First-principles data

a calculation of masses (PBEsol's bands fitted to HSE06's, with spin-orbit coupling) predicts that indium(I) iodide in Cmcm, No. 63 has a complexity factor of the electrons in HSE06 of 2.2, a density-of-states mass of the electrons in HSE06 of 0.39 mₑ, an electron mass in HSE06, in the lightest direction of 0.17 mₑ, an electron mass in HSE06, in the heaviest direction of 0.43 mₑ, a least vertical distance from the electrons' band to the next, near its edge, in HSE06 of 0.88 eV and an assured complexity factor of the electrons in HSE06 of 2.2.